formula & symmetry & theory & remark & result \\
\hline
Li10PbSi2O10 & No. 12 & r2SCAN & - & static dielectric constant 11.4 \\
Ba3GeSe4 & Pmn21 & r2SCAN and r2SCAN+rVV10 & has imaginary modes & electronic permittivity 5.53; refractive index 2.35; birefringence 0.182; reflectance below the gap 0.163; electronic polarisability 39.3 Å³ per formula unit; highest polar longitudinal frequency 214 cm-1 \\
Y2GeMoO8 & No. 82 & r2SCAN & - & elastic constant (C11) 262 GPa; elastic constant (C12) 139 GPa; elastic constant (C13) 93.2 GPa; elastic constant (C33) 235 GPa; elastic constant (C44) 31.3 GPa; elastic constant (C66) 37.3 GPa \\
Cs3Rh2F9 & No. 194 & r2SCAN & - & nearest neighbours (Rh–F) 1.94 Å; nearest neighbours (Cs–F) 3.13 Å \\
Co(IO3)2·4H2O & No. 14 & r2SCAN+rVV10 shifted to the HSE06 gap & - & refractive index at long wavelengths 1.75; electronic permittivity 3.06; refractive index at 589 nm 1.78; birefringence at long wavelengths 0.079; birefringence at 589 nm 0.083; Abbe number 43 \\
SrAgSb2 & P4/nmm & r2SCAN+rVV10 & - & permittivity at 633 nm (ε1) -3.5; permittivity at 633 nm (ε2) 2.6 \\
Ta4GaC3 & No. 194 & r2SCAN & - & electron phonon coupling lambda 0.48; three lowest branches share of lambda 10 %; superconducting temperature 1.2 K; superconducting temperature anisotropic 1.3 K; superconducting temperature by McMillan's formula 1.5 K; superconducting temperature by Allen and Dynes formula 1.5 K \\
NpNF & Pmmn & r2SCAN shifted to the HSE06 gap & - & theoretical onset above band gap 0.08 eV; onset of direct absorption at 10 per μm 1.92 eV; direct absorption at 589 nm 31 per μm; efficiency of an ideal solar cell 0.5 μm thick by direct absorption 24.5 % \\